Calculated properties

1. PrZr₃F₁₅ (space group R3m): r²SCAN 50 K vibrational entropy 49 J/(mol K), 100 K vibrational entropy 146 J/(mol K), 200 K vibrational entropy 336 J/(mol K), 298 K vibrational entropy 486 J/(mol K), 600 K vibrational entropy 787 J/(mol K), 1000 K vibrational entropy 1022 J/(mol K)
2. Ag₂BeSnS₄ (space group I-4): r²SCAN 50 K vibrational entropy 46.4 J/(mol K), 100 K vibrational entropy 103.2 J/(mol K), 200 K vibrational entropy 195.2 J/(mol K), 298 K vibrational entropy 261.6 J/(mol K), 600 K vibrational entropy 392.0 J/(mol K), 1000 K vibrational entropy 492.0 J/(mol K)